First-principles data

Compound, Space group, Method, Largest magnetic moment from the spin density integrated over an atomic sphere [Bohr magnetons], Stabilization energy of the best altermagnetic state over the best competing magnetic state [meV per magnetic atom]
Y2Co2Al, C2/c, r²SCAN, 1.04, -6.7